{"compound": "tetragonal Ga2AsP(100) [zincblende (110)]/cubic K2PtCl6(110)", "method": "r2SCAN+rVV10", "work of separation [J/m²]": 0.277, "shortest distance across [Å]": 2.13, "interface dipole [eV]": -0.826}
{"compound": "cubic BN(110)/cubic ScAuSn(110)", "method": "r2SCAN+rVV10", "work of separation [J/m²]": 1.31, "shortest distance across [Å]": 2.16, "interface dipole [eV]": 0.54}
{"compound": "tetragonal AlGaAs2(112) [zincblende (110)]/cubic Mg2GeO4(110)", "method": "r2SCAN+rVV10", "work of separation [J/m²]": 2.01, "shortest distance across [Å]": 1.81, "interface dipole [eV]": -0.42}
{"compound": "NiAl(110)–Ta-ended tungsten carbide-structured TaN(10−12) interface", "method": "r2SCAN+rVV10", "work of separation [J/m²]": 3.32, "work of adhesion (at most twice the metal's surface energy) [J/m²]": 3.32, "contact angle [degrees]": 48, "spacing [Å]": 1.92}
{"compound": "tetragonal MnPt(110)/orthorhombic CuSe2(010)", "method": "r2SCAN+rVV10", "work of separation [J/m²]": 2.16, "shortest distance across [Å]": 2.47, "contact potential [eV]": -0.65}
{"compound": "orthorhombic LaRh(010)/rhombohedral Al2O3(0001)", "method": "r2SCAN+rVV10", "remark": "this method failed a lab check: work of separation", "work of separation [J/m²]": 2.23}
{"compound": "tetragonal CoPt(101)/tetragonal Ca4As2O(001)", "method": "r2SCAN+rVV10", "remark": "this method failed a lab check: work of separation", "work of separation [J/m²]": 1.63}
{"compound": "orthorhombic ScAlN2(110) [wurtzite (10-10)]/orthorhombic KNbO3(010)", "method": "r2SCAN+rVV10", "work of separation [J/m²]": 1.08, "shortest distance across [Å]": 1.82, "interface dipole [eV]": 0.365}
{"compound": "cubic LiZnP(110)/cubic ThO2(110), coincidence cell 2", "method": "r2SCAN+rVV10", "work of separation [J/m²]": 1.06, "shortest distance across [Å]": 1.84, "interface dipole [eV]": 1.94}
{"compound": "Im-3m Na(100) on Fm-3m ScN(100)", "method": "r2SCAN+rVV10", "remark": "this method failed a lab check: work of separation", "work of separation [J/m²]": 0.44}
{"compound": "Ir(111)–Bi2O3(−101) interface", "method": "r2SCAN+rVV10", "remark": "this method failed a lab check: a work of adhesion's change between two substrates", "work of separation [J/m²]": 1.15, "work of adhesion (at most twice the metal's surface energy) [J/m²]": 1.15, "contact angle [degrees]": 127}
{"compound": "tetragonal ZnSnP2(110)/orthorhombic BaTiO3(010)", "method": "r2SCAN+rVV10", "work of separation [J/m²]": 1.14, "shortest distance across [Å]": 2.08, "interface dipole [eV]": 1.84}